DFT results

[PET-OMat-S (machine-learned potential)] Pb2Zn3S2Se3 (Imm2): unit cell volume (20 atoms) = 551.0 Å³, volume per atom = 27.55 Å³
[PET-OMat-S (machine-learned potential)] InBPAs (Pmm2): unit cell volume (4 atoms) = 77.10 Å³
[DFT-r2SCAN] magnesium acetylide (MgC2) (P42/mnm): unit cell volume = 76.44 Å³, number of formula units Z = 2
[DFT-r2SCAN] CuZrVS4 (Imma): unit cell volume (28 atoms) = 527.5 Å³